DFT results

Compound  Space group  Functional  Permittivity at 633 nm (ε1)  Permittivity at 633 nm (ε2)
intermetallic WFeCo  Imma, orthorhombic  DFT (r2SCAN)  3.3  26
intermetallic BaAu3Sn4  P4/mmm, tetragonal  DFT (r2SCAN)  -6.4  19
intermetallic Mg5TiPd6  Cmmm, orthorhombic  DFT (r2SCAN)  -11  17
Sr2IrBiN  P4/mmm  r2SCAN+rVV10  -1.6  6.1
intermetallic La2Ag3Al5  Ibam, orthorhombic  DFT (r2SCAN)  1.2  18
V2ZnC  R3m  DFT (r2SCAN)  3.3  20
Zr4Ir3Pd  Pm  DFT (r2SCAN)  7.4  19
intermetallic BaYPt  P4/nmm, tetragonal  DFT (r2SCAN)  -1.7  9.8
intermetallic Ni2Rh2Zn  C2/m, monoclinic  DFT (r2SCAN)  -15  32
CaIrGeSi2  I4mm, tetragonal  DFT (r2SCAN)  -7.1  17
intermetallic YScPt2  Amm2, orthorhombic  DFT (r2SCAN)  5.6  17
scandium manganese iron carbide (ScMnFeC2)  I-4m2, tetragonal  DFT (r2SCAN)  3.6  18